Computed values

Q: What does r²SCAN+rVV10 shifted to the HSE06 gap give for InPO₃ (P4̄2₁c)?
A: The RI (long-wavelength limit) is 1.98, the high-frequency dielectric constant ε_∞ is 3.91, the real refractive index (589 nm) is 2.08, the optical birefringence (λ → ∞) is 0.024, the birefringence at 589 nm is 0.052 and the V-number is 12.

Task: estimate the r²SCAN result for Mg₂MnNi₂ (Immm).
Answer: smallest nickel–nickel separation d_min 2.29 Å, d_NN(Mn–Ni) 2.41 Å and d_NN(Mg–Ni) 2.66 Å

Q: What does r²SCAN give for La₂Pt₃Al₄Sn (P4̄m2)?
A: The ε′(633 nm) is -3.0 and the ε″(633 nm) is 16.

Q: What does r²SCAN give for SrZn₂Si₂ (I4/mmm)?
A: The Sr 4d PDOS at E_F (states/eV/Sr atom) is 0.14, the Zn 3d PDOS at E_F (states/eV/Zn atom) is 0.008 and the Si 3p PDOS at E_F (states/eV/Si atom) is 0.18.

Q: What does r²SCAN with hybrid band edges give for a-Y₀.₆P₀.₄O₁.₉/GaN (remark: a learned potential made the glass)?
A: The valence band offset of GaN with respect to Y₀.₆P₀.₄O₁.₉ is 1.408 eV.

Q: What does vdW-DF-C09 give for Ca2PtO4 (Pbam)?
A: The electron effective mass is 0.97 m0.

Q: What does HSE06+D3 give for HfSn₂SSe₅ (P3m1)?
A: The theoretical band-gap energy is 1.36 eV.

Task: estimate the r²SCAN result for Ca₈Al (I4/mmm).
Answer: L* 87, CIELAB a* -4, CIELAB b* 13 and CIE 1976 a,b chroma 14